crystal	space group	theory	remark	result
CdHg₃S₂Se₂	P3m1, no. 156	DFT (PBEsol)	-	unit-cell volume 216.5 Å³; number of formula units Z 1
Fe₄GeAs₃	Pm, no. 6	r2SCAN meta-GGA	-	unit-cell volume 111.7 Å³; number of formula units Z 1; volume per atom 13.96 Å³
Pb₇SnS₈	Fm3̄m, no. 225	DFT-LDA	-	unit-cell volume 1554 Å³; number of atoms in the cell 64; volume per atom 24.28 Å³
Cd₇ZnSe₈	P3m1, no. 156	DFT (PBEsol)	-	unit-cell volume 439.9 Å³; number of formula units Z 1
HfZrBr₃Cl₃	P31m, no. 157	PBE+D3(BJ)	-	unit-cell volume 228.7 Å³; number of formula units Z 1
InGa₂Al₃As₆	P3m1, no. 156	r2SCAN meta-GGA	-	unit-cell volume (12 atoms) 284.9 Å³
Sr₃HfMn₂O₉	P4/mmm, no. 123	r2SCAN meta-GGA	not the ground state	unit-cell volume 181.2 Å³; number of formula units Z 1
CuBC4N4	P-43m	HSE06 hybrid DFT	-	unit-cell volume (10 atoms) 160.9 Å³
Cu₃Sn	I4/mmm, no. 139	PET-MAD-S 1.6 (machine-learned potential)	-	unit-cell volume (8 atoms) 112.7 Å³; volume per atom 14.09 Å³
LaLuO3	P3m1	SevenNet-l3i5 (machine-learned potential)	-	unit-cell volume 73.70 Å³; number of atoms in the cell 5
HfZrCl₈	Pma2, no. 28	DFT (PBE)	-	unit-cell volume 827.6 Å³; number of formula units Z 2
NbMoHf₂O₈	C222, no. 21	PET-OMat-S (machine-learned potential)	-	unit-cell volume (Z = 2) 337.5 Å³; volume per atom 14.06 Å³
LiTl₃MnCl₆	R3̄m, no. 166	r2SCAN+U+rVV10	-	unit-cell volume (hexagonal axes, Z = 3) 900.2 Å³
RbAuI₃	C2/m, no. 12	DFT (PBE)	-	unit-cell volume (Z = 4) 890.8 Å³; volume per atom 44.54 Å³
BaPtSb	P-6m2	r2SCAN meta-GGA	-	unit-cell volume (3 atoms) 89.55 Å³
K₄CdAs₂	R3̄m, no. 166	PET-OMAD-S (machine-learned potential)	-	unit-cell volume (hexagonal axes) 785.7 Å³; number of formula units Z 3
Zr5CSb3	P63/mcm	DFT (PBEsol)	-	unit-cell volume (18 atoms) 348.3 Å³
Cs₄Rb₄TeSe₃	I4mm, no. 107	SevenNet-0 (machine-learned potential)	-	unit-cell volume 1202 Å³; number of formula units Z 2
ScVO₃	R3̄, no. 148	r2SCAN meta-GGA	-	unit-cell volume (hexagonal axes, 30 atoms) 326.2 Å³; volume per atom 10.87 Å³
NaRhO₃	R3̄, no. 148	r2SCAN meta-GGA	-	unit-cell volume (hexagonal axes, Z = 6) 365.4 Å³
Mg₂AsP₇	P1, no. 1	PET-OMat-S (machine-learned potential)	-	unit-cell volume (10 atoms) 203.5 Å³
Ga₈Se₇S	Cm, no. 8	MACE-MPA-0+D3(BJ) (machine-learned potential)	-	unit-cell volume 775.8 Å³; number of atoms in the cell 32; volume per atom 24.24 Å³
Ga₂CO	P6̄m2, no. 187	DFT (PBE)	-	unit-cell volume (Z = 1) 48.19 Å³; volume per atom 12.05 Å³
BaHgSnTe₄	I222, no. 23	r2SCAN+rVV10	-	unit-cell volume (Z = 2) 521.1 Å³; volume per atom 37.22 Å³
LaTiTaO₆	P312, no. 149	r2SCAN meta-GGA	-	unit-cell volume (Z = 1) 121.8 Å³
SnGe₂O₆	C2, no. 5	DFT (PBEsol)	-	unit-cell volume 264.3 Å³; number of formula units Z 2
Zr₈SeS₃	Imm2, no. 44	HSEsol	-	unit-cell volume (24 atoms) 481.3 Å³
Ga₅N₃O₃	Pmm2, no. 25	MACE-MPA-0 (machine-learned potential)	-	unit-cell volume 140.8 Å³; number of atoms in the cell 11
Ca₂CuAl	R3m, no. 160	r2SCAN+rVV10	-	unit-cell volume (hexagonal axes, Z = 3) 343.3 Å³
Ni₂MnGa	Fm3̄m, no. 225	r2SCAN meta-GGA	-	unit-cell volume (16 atoms) 192.0 Å³
Ni₂Ga₃	P3̄m1, no. 164	PET-OMat-S (machine-learned potential)	-	unit-cell volume (Z = 1) 70.46 Å³; volume per atom 14.09 Å³
Nb2InC	R3m	PET-OMat-S (machine-learned potential)	-	unit-cell volume (hexagonal axes) 192.4 Å³; number of atoms in the cell 12